a NiSi/Si(110) Schottky junction, with Hf segregated at the interface was studied in DFT-r2SCAN, where its interface energy equals 0.92 J/m².